First-principles data

non-crystalline Hf18.18Si18.18N18.18O45.45 (at.%), N-on-O antisite defect (N_O), site average / HSE06 (remark: this method missed its lab check in oxides; a learned potential made the glass; only 2 of 6 sites gave a value) / vertical level above valence band (charge -1 to 0): 0.43 eV / vertical level below conduction band (charge -1 to 0): 3.86 eV
non-crystalline Zr33.33O66.67 (at.%), Au-for-Zr substitution (Au_Zr), site average / HSE06 (remark: this method missed its lab check; a learned potential made the glass) / vertical level above valence band (charge -2 to -3): 4.34 eV / vertical level below conduction band (charge -2 to -3): 0.87 eV / vertical level above valence band (charge -3 to -2): 1.16 eV / vertical level below conduction band (charge -3 to -2): 4.05 eV
non-crystalline Zr18.18Al18.18O63.64 (at.%), Mn-for-Zr substitution (Mn_Zr), site average / HSE06 (remark: this method missed its lab check; a learned potential made the glass) / vertical level above valence band (charge 0 to -1): 3.27 eV / vertical level below conduction band (charge 0 to -1): 2.00 eV / vertical level above valence band (charge -1 to -2): 4.66 eV / vertical level below conduction band (charge -1 to -2): 0.61 eV